{"formula": "(100) tetragonal rutile vanadium dioxide surface", "case": "thickness t = 6.8 Å", "measured": "VO2 (P21/c): work function = 4.81 eV", "xc": "PBE", "work function Φ [eV]": 5.68}
{"formula": "(110) LiSrPtSb surface", "sg": "No. 216", "xc": "r2SCAN", "work function Φ [eV]": 2.15}
{"formula": "(001) LaNb4 surface", "sg": "No. 129", "xc": "PBE", "work function Φ [eV]": 2.66}
{"formula": "Fe", "sg": "Fm-3m", "case": "(111) surface, 13.8 Å film", "measured": "Fe (Im-3m): work function = 4.3 eV (single crystal, (111) face)", "xc": "PBE", "remark": "doubtful", "work function Φ [eV]": 5.16}
{"formula": "HfZrSn2Se8", "case": "2D form", "xc": "PBEsol", "work function Φ [eV]": 5.82}
{"formula": "(10-10) LiAuSn surface", "sg": "No. 194", "case": "thickness t = 4.1 Å", "xc": "PBE", "work function Φ [eV]": 4.04}
{"formula": "AcInSi", "sg": "Imma", "case": "(101) surface", "xc": "r2SCAN", "work function Φ [eV]": 2.47}
{"formula": "(114) PrPd5Cu2 surface", "sg": "No. 139", "xc": "PBEsol", "work function Φ [eV]": 4.39}
{"formula": "Au2CuSn3", "sg": "P-3m1", "case": "(10-10) surface, 11.1 Å film", "xc": "r2SCAN", "work function Φ [eV]": 4.46}
{"formula": "(11-20) 1H-CaAlSi surface", "case": "thickness t = 6.3 Å", "xc": "PBE+D3", "work function Φ [eV]": 4.20}
{"formula": "YRh3C", "sg": "Pm-3m", "case": "(110) surface", "xc": "r2SCAN", "work function Φ [eV]": 3.77}
{"formula": "(10-10) TaMoN2 surface", "sg": "No. 164", "case": "thickness t = 7.5 Å", "xc": "PBE", "work function Φ [eV]": 4.36}
{"formula": "(103) YNi2Ge2 surface", "sg": "No. 139", "case": "spin-paired calculation", "xc": "r2SCAN", "work function Φ [eV]": 4.21}
{"formula": "(110) La3Tl surface", "sg": "No. 221", "xc": "PBE", "work function Φ [eV]": 2.82}
{"formula": "(11-20) TaNbN surface", "sg": "No. 156", "case": "thickness t = 6.2 Å", "xc": "r2SCAN", "work function Φ [eV]": 3.61}
{"formula": "iridium diboride (IrB2)", "sg": "No. 139", "case": "(103) face", "xc": "r2SCAN+rVV10", "work function Φ [eV]": 4.67}
{"formula": "(110) CsCl-type CaPd surface", "sg": "No. 221", "xc": "r2SCAN+rVV10", "work function Φ [eV]": 3.16}
{"formula": "BaNi2Si2", "sg": "I4/mmm", "case": "(001) surface, no spin", "xc": "r2SCAN", "work function Φ [eV]": 1.38}
{"formula": "rock-salt HfN", "sg": "Fm-3m", "case": "(100) surface", "measured": "HfN (Fm-3m): work function = 3.7 eV", "xc": "r2SCAN", "work function Φ [eV]": 2.11}
{"formula": "(100) Zr3Ti2N5 surface", "sg": "No. 12", "case": "thickness t = 14.2 Å", "xc": "PBEsol", "work function Φ [eV]": 2.94}
{"formula": "HfSTe", "sg": "P3m1", "case": "sheet, 2 layers", "xc": "LDA", "remark": "doubtful", "work function Φ [eV]": 5.10}
{"formula": "(010) LiCo2GaO4 surface", "sg": "No. 12", "case": "thickness t = 5.7 Å", "xc": "r2SCAN+rVV10", "work function Φ [eV]": 4.67}
{"formula": "(01-12) CsPd3Te2 surface", "sg": "No. 166", "xc": "r2SCAN+rVV10", "work function Φ [eV]": 4.39}
{"formula": "Co2GeSi", "sg": "P21", "case": "(100) surface, 18.1 Å film", "xc": "LDA", "work function Φ [eV]": 4.81}